CaAgScF₆ (space group P4₂nm) was studied in r2SCAN meta-GGA, where its vibrational Helmholtz energy A_vib at 50 K equals 44 meV atom⁻¹, its vibrational Helmholtz energy A_vib at 100 K equals 40 meV atom⁻¹, its vibrational Helmholtz energy A_vib at 200 K equals 24 meV atom⁻¹, its vibrational Helmholtz energy A_vib at 298 K equals -1 meV atom⁻¹, its vibrational Helmholtz energy A_vib at 600 K equals -120 meV atom⁻¹ and its vibrational Helmholtz energy A_vib at 1000 K equals -334 meV atom⁻¹. Within r2SCAN meta-GGA, In₆SnBi (space group P4/mmm) is found to have a ΔHf of 0.05 eV per atom.